DFT results

compound	space group	system	method	remark	result
Li2In2SiS6	Cc	-	DFT (r2SCAN)	-	rms atomic displacement of lithium per Cartesian direction at 298 K 0.171 Å; rms atomic displacement of indium per Cartesian direction at 298 K 0.117 Å; rms atomic displacement of silicon per Cartesian direction at 298 K 0.099 Å; rms atomic displacement of sulfur per Cartesian direction at 298 K 0.121 Å
Ni4CuIn intermetallic	No. 216	-	hybrid DFT (HSE06)	-	density of states N(E) averaged over approximately EF ± 0.2 eV 0.633 states/eV per atom
stannic iodate	No. 2	F_{O}, Wyckoff site 2i, x = 0.27, y = 0.14, z = 0.55	r2SCAN+rVV10 with HSE06 band edges	-	(-/+) transition level above the valence band 2.60 eV; (-/+) transition level below the conduction band 1.61 eV
crystalline NbPt–amorphous Al2O3 interface, with 4.5 O/nm² at the interface	-	-	DFT (r2SCAN)	a learned potential made the glass; this method failed its lab check	effective work function 4.702 eV